Calculated properties

| crystal | theory | remark | inverse interface capacitance with frozen ions [m²/F] | added equivalent oxide thickness with frozen ions [Å] |
|---|---|---|---|---|
| cubic BN(110) on 1L HfS2 | r²SCAN+rVV10 | an idealized interface; this method failed its lab check | 12.1 | 4.2 |
| tetragonal BiOCl(001) on tetragonal MoO2(100) | r²SCAN+rVV10 | an idealized interface; this method failed its lab check | 12.4 | 4.3 |